crystal; symmetry; case; method; remark; result
HfTiO4; P-1; Nb on Ti's site; r²SCAN with HSE06 band edges; -; "unpaired-electron count n_unp at a net charge of +1 0.00; unpaired-electron count n_unp at a net charge of 0 1"
PdSeO3; C2/m, No. 12; native palladium interstitial; r²SCAN+rVV10 with HSE06 band edges; -; "unpaired-electron count n_unp at a net charge of +2 0.00; unpaired-electron count n_unp at a net charge of +1 1; unpaired-electron count n_unp at a net charge of 0 0.00"
SrMoN3; P1, No. 1; nitrogen-site vacancy, 1a site at (0.65, 0.38, 0.68); r²SCAN with HSE06 band edges; further charges may be stable; "unpaired-electron count n_unp at a net charge of +2 1; unpaired-electron count n_unp at a net charge of +1 0.00"
BaSnS3; Pnma; interstitial H; r²SCAN+rVV10 with HSE06 band edges; further charges may be stable; "unpaired-electron count n_unp at a net charge of +1 0.00; unpaired-electron count n_unp at a net charge of 0 1"
In3GaO6; R-3, No. 148; cerium substitutional on indium; r²SCAN with HSE06 band edges; further charges may be stable; "unpaired-electron count n_unp at a net charge of +1 0.00; unpaired-electron count n_unp at a net charge of 0 1"
Hf3SiO8; I-42m, No. 121; native oxygen interstitial; r²SCAN with HSE06 band edges; -; "unpaired-electron count n_unp at a net charge of +2 0.00; unpaired-electron count n_unp at a net charge of +1 1; unpaired-electron count n_unp at a net charge of 0 0.00; unpaired-electron count n_unp at a net charge of -2 0.00"
ScVO2(SeO3)2; P21/c; Sc on V's site; r²SCAN with HSE06 band edges; further charges may be stable; "unpaired-electron count n_unp at a net charge of 0 0.00; unpaired-electron count n_unp at a net charge of -2 0.00; unpaired-electron count n_unp at a net charge of -3 1"
Y6SeO12; R-3; interstitial O; r²SCAN with HSE06 band edges; -; "unpaired-electron count n_unp at a net charge of +1 1; unpaired-electron count n_unp at a net charge of 0 0.00; unpaired-electron count n_unp at a net charge of -2 0.00"
Ca(OH)Cl; P63mc, No. 186; nitrogen substitutional on oxygen; r²SCAN with HSE06 band edges; -; "unpaired-electron count n_unp at a net charge of +3 0.00; unpaired-electron count n_unp at a net charge of +2 1; unpaired-electron count n_unp at a net charge of +1 0.00; unpaired-electron count n_unp at a net charge of 0 1; unpaired-electron count n_unp at a net charge of -1 0.00"
Cs2GeCl6; Fm-3m, No. 225; native cesium interstitial; r²SCAN+rVV10 with HSE06 band edges; further charges may be stable; "unpaired-electron count n_unp at a net charge of +1 0.00; unpaired-electron count n_unp at a net charge of 0 1"
Cs2BeF4; P21/c, No. 14; fluorine-site vacancy, on the 4e position, fractional coordinates 0.03, 0.66, 0.42; r²SCAN with HSE06 band edges; -; "unpaired-electron count n_unp at a net charge of +1 0.00; unpaired-electron count n_unp at a net charge of 0 1; unpaired-electron count n_unp at a net charge of -1 0.00"
wurtz-stannite AgCd2GaS4; -; magnesium substitutional on gallium; r²SCAN with HSE06 band edges; -; "unpaired-electron count n_unp at a net charge of 0 1; unpaired-electron count n_unp at a net charge of -1 0.00"
scheelite HfGeO4; -; aluminum substitutional on hafnium; r²SCAN with HSE06 band edges; -; "unpaired-electron count n_unp at a net charge of +3 0.00; unpaired-electron count n_unp at a net charge of +2 1; unpaired-electron count n_unp at a net charge of +1 0.00; unpaired-electron count n_unp at a net charge of 0 1; unpaired-electron count n_unp at a net charge of -1 0.00"
Ag2Ga2Se3S; C2, No. 5; manganese substitutional on gallium; r²SCAN with HSE06 band edges; further charges may be stable; "unpaired-electron count n_unp at a net charge of 0 4; unpaired-electron count n_unp at a net charge of -1 5"
MgScGaO4; Imma, No. 74; scandium-site vacancy; r²SCAN with HSE06 band edges; -; "unpaired-electron count n_unp at a net charge of -2 1; unpaired-electron count n_unp at a net charge of -3 0.00"
GaAlN2; P3m1, No. 156; chromium substitutional on gallium; r²SCAN with HSE06 band edges; -; "unpaired-electron count n_unp at a net charge of +3 0.00; unpaired-electron count n_unp at a net charge of +2 1; unpaired-electron count n_unp at a net charge of +1 2; unpaired-electron count n_unp at a net charge of 0 3; unpaired-electron count n_unp at a net charge of -1 4"
SrGa2Si2O8; P21/c; P on Si's site, site 4e at 0.45 0.7 0.06; r²SCAN with HSE06 band edges; further charges may be stable; "unpaired-electron count n_unp at a net charge of +1 0.00; unpaired-electron count n_unp at a net charge of 0 1"
SrNb4O11; P6322, No. 182; strontium-site vacancy; r²SCAN with HSE06 band edges; further charges may be stable; "unpaired-electron count n_unp at a net charge of +2 2; unpaired-electron count n_unp at a net charge of -2 0.00"
rhombohedral YOF; -; fluorine-site vacancy; r²SCAN with HSE06 band edges; further charges may be stable; "unpaired-electron count n_unp at a net charge of +1 0.00; unpaired-electron count n_unp at a net charge of 0 1; unpaired-electron count n_unp at a net charge of -1 0.00"
Sc11Nb3O24; P1, No. 1; native oxygen interstitial; r²SCAN with HSE06 band edges; -; "unpaired-electron count n_unp at a net charge of +2 0.00; unpaired-electron count n_unp at a net charge of +1 1; unpaired-electron count n_unp at a net charge of 0 0.00; unpaired-electron count n_unp at a net charge of -2 0.00"
FeAs4; C2221, No. 20; sulfur substitutional on arsenic, 8c site (0.22, 0.48, 0.7); r²SCAN with HSE06 band edges; -; "unpaired-electron count n_unp at a net charge of +1 0.00; unpaired-electron count n_unp at a net charge of 0 1"
In6MoO12; R-3, No. 148; native oxygen interstitial; r²SCAN with HSE06 band edges; -; "unpaired-electron count n_unp at a net charge of +3 1; unpaired-electron count n_unp at a net charge of +1 1; unpaired-electron count n_unp at a net charge of 0 0.00; unpaired-electron count n_unp at a net charge of -2 0.00"
Mg2Ga2SeS4; P-3m1, No. 164; fluorine substitutional on sulfur, Wyckoff position 2d (1/3, 2/3, 0.81); r²SCAN+rVV10 with HSE06 band edges; -; "unpaired-electron count n_unp at a net charge of +1 0.00; unpaired-electron count n_unp at a net charge of 0 1; unpaired-electron count n_unp at a net charge of -1 0.00"
AgCuZnSnSe4; I-4; Sn vacancy; r²SCAN+rVV10 with HSE06 band edges; further charges may be stable; "unpaired-electron count n_unp at a net charge of +2 0.00; unpaired-electron count n_unp at a net charge of +1 1; unpaired-electron count n_unp at a net charge of 0 0.00"
Bi2O3; P21/c, No. 14; lithium interstitial defect; r²SCAN with HSE06 band edges; further charges may be stable; "unpaired-electron count n_unp at a net charge of +1 0.00; unpaired-electron count n_unp at a net charge of 0 1"
Rb2TbScTe4; P2/m; Fe on Sc's site; r²SCAN+rVV10 with HSE06 band edges; -; "unpaired-electron count n_unp at a net charge of 0 5; unpaired-electron count n_unp at a net charge of -1 4"
trigonal Se; -; substitutional oxygen atom; r²SCAN+rVV10 with HSE06 band edges; -; "unpaired-electron count n_unp at a net charge of 0 0.00; unpaired-electron count n_unp at a net charge of -1 1; unpaired-electron count n_unp at a net charge of -2 0.00"
Cd4Te3S; Pmm2, No. 25; cadmium-site vacancy, Wyck. 1b, frac. coords. 0 0.5 0.06; r²SCAN+rVV10 with HSE06 band edges; -; "unpaired-electron count n_unp at a net charge of 0 0.00; unpaired-electron count n_unp at a net charge of -1 1; unpaired-electron count n_unp at a net charge of -2 0.00"
PdB2O4; I-42d, No. 122; germanium substitutional on boron, Wyckoff position 8d at (1.0, 0.25, 0.12); r²SCAN with HSE06 band edges; further charges may be stable; "unpaired-electron count n_unp at a net charge of +1 0.00; unpaired-electron count n_unp at a net charge of 0 1"
BaSiN2; Cmce, No. 64; barium-site vacancy; r²SCAN with HSE06 band edges; further charges may be stable; "unpaired-electron count n_unp at a net charge of -1 1; unpaired-electron count n_unp at a net charge of -2 0.00"
Fe3Al2Si3; P-1, No. 2; antimony substitutional on silicon, site multiplicity 2, Wyckoff letter i, coordinates 0.46, 0.59, 0.65; r²SCAN with HSE06 band edges; -; "unpaired-electron count n_unp at a net charge of +1 0.00; unpaired-electron count n_unp at a net charge of 0 1"
Ca2MgAs2; Cmc21, No. 36; carbon substitutional on arsenic, 4a site at (0, 0.18, 0.75); r²SCAN+rVV10 with HSE06 band edges; further charges may be stable; "unpaired-electron count n_unp at a net charge of 0 1; unpaired-electron count n_unp at a net charge of -1 0.00"